DFT-r2SCAN predicts that LaO$_{6}$SbTi (Pna2$_{1}$, orthorhombic) has a formation energy relative to the convex hull of 0.0 meV per atom, a cohesion energy of 5.98 eV per atom, a density ρ of 5.92 g/cc and a ΔH$_{f}$ (incl. SOC) of -2.846 eV per atom.